[PBE] hcp elemental iron: unit cell volume = 20.44 Å³, number of atoms in the cell = 2, volume per atom = 10.22 Å³
[r2SCAN+U] rhombohedral Ba7Mn(BO3)6 (#148): unit cell volume (hexagonal axes) = 1397 Å³, number of formula units Z = 3
[r2SCAN] tetragonal W2ZnSi3 (#99): unit cell volume (Z = 1) = 83.00 Å³
[r2SCANh] triclinic Cu16Ga15SbTe16S16 (#1): unit cell volume (64 atoms) = 1459 Å³
[MACE-MPA-0 (machine-learned potential)] orthorhombic NiCo2Si2 (#51): unit cell volume = 116.4 Å³, number of formula units Z = 2
[r2SCAN] Pd2AgAu3In3 (P-62m): unit cell volume (Z = 1) = 163.3 Å³, volume per atom = 18.14 Å³
[HSE06] NiAs2O6 (P42/mnm): unit cell volume (18 atoms) = 167.2 Å³, volume per atom = 9.290 Å³
[PBEsol] monoclinic Sc6SnGeS4 (#12): unit cell volume = 446.4 Å³, number of formula units Z = 2